DFT results

Task: estimate the r2SCAN+rVV10 result for Sc4Nb20S41 [R3m] (remark: the magnetic order is undecided).
Answer: total magnetic moment 1.80 μB/formula unit